Computed values

NaLiTiTeO<sub>6</sub> in No. 146 | BEEF-vdW | unit cell volume (hexagonal axes, Z = 3) 376.5 Å³ | volume per atom 12.55 Å³
Ti<sub>4</sub>Ir<sub>3</sub>RhSb<sub>4</sub> in No. 215 | PET-OMAD-S (machine-learned potential) | unit cell volume 227.7 Å³ | number of formula units Z 1